Computed values

Calculations on rhombohedral cadmium manganese bromide (CdMnBr4) (space group R-3m) with r²SCAN+U+rVV10 yield a magnetic moment per formula unit of 5.00 μB.